Computed values

GaAuNb₃ [P2₁3] by r2SCAN -> unit-cell volume 341.2 Å³, number of atoms in the cell 20, volume per atom 17.06 Å³
Zr₂Hf₃S₉Te [Cm] by HSE06+D3 -> unit-cell volume 721.8 Å³, number of atoms in the cell 30
NiSO4·H2O [C2/c] by PBE -> unit-cell volume 357.5 Å³, number of formula units Z 4
Cu₂STe [R3m] by BEEF-vdW -> unit-cell volume (hexagonal axes, 24 atoms) 523.0 Å³
Bi₃Se₄ [R3̄m] by optB88-vdW -> unit-cell volume (hexagonal axes, Z = 3) 624.5 Å³
InZnTi₄O₂ [P6̄m2] by HSE06 -> unit-cell volume 107.8 Å³, number of formula units Z 1
Ga₂CoO₄ [Fd3̄m] by r2SCAN -> unit-cell volume (Z = 8) 580.2 Å³, volume per atom 10.36 Å³
HfAlTe₂ [P3̄m1] by r2SCAN -> unit-cell volume (4 atoms) 108.7 Å³